First-principles data

BaCuAsS4 (space group I-4, tetragonal) by r²SCAN+rVV10 => gap slope with pressure -37.0 meV/GPa, calculated gap slope with log volume 1.19 eV, calculated least direct gap slope with log volume 1.19 eV, hydrostatic bulk modulus 32.1 GPa
HgZnTe2 (space group P-4m2), Hg on Zn's site, in the growth that favours it most by r²SCAN+rVV10 with HSE06 band edges => formation energy with Fermi level in mid gap 0.00 eV
CoNi2Pt4Cu (space group P4mm, tetragonal) by DFT-r2SCAN => net magnetic moment 0.66 μB/atom
V2GaSn2 (space group Cmce, orthorhombic) by DFT-r2SCAN => plasma frequency 1.10 eV, rms Fermi velocity 1.76 ×10⁵ m/s, resistivity times mean free path 77.8 ×10⁻¹⁶ Ω m², lowest plasma frequency 0.70 eV, highest plasma frequency 1.37 eV, resistivity times mean free path along best axis 54.1 ×10⁻¹⁶ Ω m²
SrCo2Pb2 (space group I4/mmm, tetragonal) by DFT-HSE06 => lowest optical phonon at the zone centre (negative if imaginary) 68.78 cm⁻¹
Ni5Pb (space group R32) by DFT-HSE06 => net magnetic moment 0.52 μB/atom
Ni2AuGa (space group P4/mmm, tetragonal) by DFT-r2SCAN => quadrupole coupling size (Ga) 4.08 MHz, highest NQR line (Ga) 2.04 MHz
MgSn3N (space group Pm-3m, cubic) by DFT-HSE06 => calculated band gap 0.00 eV
Sc2NiCu (space group P4/mmm) by DFT-r2SCAN => electrons per atom (filled shells, Sc 3d) 2.0, band centre from the Fermi level (filled shells, Sc 3d) -2.03 eV, electrons per atom (filled shells, Ni 3d) 8.9, band centre from the Fermi level (filled shells, Ni 3d) -1.99 eV, electrons per atom (filled shells, Cu 3d) 9.7, band centre from the Fermi level (filled shells, Cu 3d) -3.49 eV
rock-salt BaO, neutral oxygen-site vacancy, q=0 by RPA+ on r²SCAN's orbitals (remark: r2SCAN's gap at that k-point is only 0.17 eV in one structure, and the RPA is unsure at small gaps; r2SCAN's own value at that k-point differs by 0.39 eV from that with the cell's usual sampling, so the defect's levels disperse or its state differs; this method missed its lab check) => formation energy (against half a free O2 molecule) 6.46 eV
scheelite-type YVO4, interstitial oxygen by r²SCAN with HSE06 band edges => emission width at 300 K (hole capture at charge -2) 0.65 eV
3R-CuInO2, +2.4% shear strain between [0001] and [1-100] by PBE0 => lowest optical phonon at the zone centre (negative if imaginary) 125.4 cm⁻¹
NaGeWO5 (space group C2/c) by r²SCAN+U => calculated least direct gap 1.41 eV, calculated band gap with spin-orbit coupling 1.16 eV
Ag2Te2O7 (space group Imma) by DFT-r2SCAN (remark: has imaginary modes) => most imaginary phonon frequency -52 cm-1
2H-NbSe2, scandium-on-niobium substitution, 25% Sc by r²SCAN+D3(BJ) => lattice constant a 3.475 Å, mean distance from the doped site to its 6 nearest neighbours 2.689 Å, change in volume per atom 1.937 %
Ti2NbFe3 (space group P4/mmm, tetragonal) by DFT-r2SCAN => magnetisation 0.28 T, spin polarisation at Fermi level 10 %
chalcopyrite In0.5Ga0.5P, indium-site vacancy by DFT-HSE06 => transition level above valence band (+3/+1) 0.47 eV, transition level below conduction band (+3/+1) 1.50 eV, transition level above valence band (-2/-3) 1.19 eV, transition level below conduction band (-2/-3) 0.78 eV
BaAg2AsSe4 (space group I222, orthorhombic) by r²SCAN+rVV10 => electrons per atom (filled shells, As 4p) 2.8, electrons per atom (filled shells, Se 4p) 4.7, band centre from the Fermi level (filled shells, Se 4p) -3.25 eV
InO (space group I4/mmm, tetragonal) by DFT-r2SCAN => rms displacement along one axis at 298 K (In) 0.087 Å, rms displacement along one axis at 298 K (O) 0.095 Å
CsIBr2 (space group R-3m, rhombohedral) by DFT-r2SCAN => volume 40.8 Å³/atom
PbSn0.5Ti0.5O3/LaAl0.5Y0.5O3 heterojunction, strained to SrTiO3 (001) by a dielectric-dependent hybrid+SOC => hole barrier from the first layer into the second 1.17 eV, calculated first layer's gap 3.08 eV, calculated second layer's gap 6.82 eV
IrPdSi2 (space group Pmc21, orthorhombic) by DFT-r2SCAN => lattice constant a 3.484 Å, lattice constant b 6.100 Å, lattice constant c 5.463 Å, density 10.15 g/cm³, mean distance to the nearest neighbour 2.410 Å
La4SbAs2Se (space group P2/m, monoclinic) by r²SCAN+rVV10 => interband ε2 (3 eV) 7.9, interband ε2 (5 eV) 7.6
K2MnH9 (space group P-62m, hexagonal) by r²SCAN shifted to the HSE06 gap => onset of direct absorption at 1 per μm 5.63 eV, calculated onset above band gap 0.28 eV, onset of direct absorption at 10 per μm 5.77 eV, direct absorption at 589 nm 0.00 per μm, efficiency of an ideal solar cell 0.5 μm thick by direct absorption 0.0 %